We ran PET-OMat-S (machine-learned potential) on orthorhombic Ga2Al3As4Sb (Imm2, No. 44) and found that its unit cell volume (20 atoms) is 497.4 Å³. When Sn2Sb2Te5 (P-1) is calculated with GGA-PBEsol, the unit cell volume is 290.1 Å³ and the number of formula units Z is 1. We ran GGA-PBE on rock-salt BaTe (Fm-3m) and found that its unit cell volume (Z = 4) is 352.5 Å³. When Mg2Y (P6/mmm) is calculated with DFT-LDA, the unit cell volume (Z = 1) is 73.10 Å³ and the volume per atom is 24.37 Å³.